Simulation summary

When CsScGeCl₆ [P312] is calculated with r2SCAN+rVV10, the mean Bader basin volume (Cs) is 38.9 Å³, the mean Bader basin volume (Sc) is 9.7 Å³, the mean Bader basin volume (Ge) is 16.1 Å³ and the mean Bader basin volume (Cl) is 33.1 Å³.
When ScAl5 [Cmmm] is calculated with r2SCAN, the mean Bader basin volume (Sc) is 11.6 Å³ and the mean Bader basin volume (Al) is 17.9 Å³.
We ran r2SCAN+U on HgPu2F7 [P-1] and found that its mean Bader basin volume (Hg) is 44.1 Å³, its mean Bader basin volume (Pu) is 17.4 Å³ and its mean Bader basin volume (F) is 16.1 Å³.
When the strontium copper silicide SrCu₂Si₂ [I4/mmm] is calculated with r2SCAN, the mean Bader basin volume (Sr) is 17.0 Å³, the mean Bader basin volume (Cu) is 15.2 Å³ and the mean Bader basin volume (Si) is 19.4 Å³.
We ran r2SCAN+rVV10 on C₁₂H₁₇NO₃ [P1̄] and found that its mean Bader basin volume (C) is 7.4 Å³, its mean Bader basin volume (H) is 6.0 Å³, its mean Bader basin volume (O) is 16.6 Å³ and its mean Bader basin volume (N) is 15.9 Å³.
When Mg₅Pt₆Zn intermetallic [Cmmm] is calculated with r2SCAN, the mean Bader basin volume (Mg) is 5.1 Å³, the mean Bader basin volume (Pt) is 24.3 Å³ and the mean Bader basin volume (Zn) is 11.1 Å³.
We ran r2SCAN on Ba2CaF8 [C2/m] and found that its mean Bader basin volume (Ba) is 23.7 Å³, its mean Bader basin volume (Ca) is 11.6 Å³ and its mean Bader basin volume (F) is 15.2 Å³.
We ran r2SCAN+rVV10 on the niobium nickel selenide NbNiSe₂ [P2₁/c] and found that its mean Bader basin volume (Ni) is 11.6 Å³, its mean Bader basin volume (Nb) is 13.6 Å³ and its mean Bader basin volume (Se) is 26.1 Å³.
When TaMnIrAl intermetallic [F4̄3m] is calculated with r2SCAN, the mean Bader basin volume (Ta) is 12.6 Å³, the mean Bader basin volume (Mn) is 13.4 Å³, the mean Bader basin volume (Ir) is 24.7 Å³ and the mean Bader basin volume (Al) is 5.4 Å³.
When the bismuth palladium oxide Bi₃PdO₇ [C222₁] is calculated with r2SCAN, the mean Bader basin volume (Bi) is 16.8 Å³, the mean Bader basin volume (Pd) is 11.5 Å³ and the mean Bader basin volume (O) is 13.2 Å³.
We ran r2SCAN on Y4Rh3Ir [P4/mmm] and found that its mean Bader basin volume (Y) is 14.3 Å³, its mean Bader basin volume (Rh) is 24.9 Å³ and its mean Bader basin volume (Ir) is 27.7 Å³.
We ran r2SCAN on the strontium iridium fluoride SrIrF₆ [C2/m] and found that its mean Bader basin volume (Sr) is 16.6 Å³, its mean Bader basin volume (Ir) is 12.4 Å³ and its mean Bader basin volume (F) is 12.9 Å³.
We ran r2SCAN+rVV10 on Fr₂PSe₅ [P1̄] and found that its mean Bader basin volume (Fr) is 44.1 Å³, its mean Bader basin volume (P) is 15.4 Å³ and its mean Bader basin volume (Se) is 36.5 Å³.
We ran r2SCAN on the strontium palladium indium antimonide Sr₂Pd₄In₃Sb [P4̄m2] and found that its mean Bader basin volume (Sr) is 20.0 Å³, its mean Bader basin volume (Pd) is 25.0 Å³, its mean Bader basin volume (In) is 22.6 Å³ and its mean Bader basin volume (Sb) is 27.5 Å³.
We ran r2SCAN on the zinc chromium oxide ZnCr₂O₇ [P2₁] and found that its mean Bader basin volume (Zn) is 10.8 Å³, its mean Bader basin volume (Cr) is 7.4 Å³ and its mean Bader basin volume (O) is 17.9 Å³.
We ran r2SCAN on ScMnCu₄Zn₂ intermetallic [P4/mmm] and found that its mean Bader basin volume (Sc) is 10.3 Å³, its mean Bader basin volume (Mn) is 11.7 Å³, its mean Bader basin volume (Cu) is 14.8 Å³ and its mean Bader basin volume (Zn) is 13.9 Å³.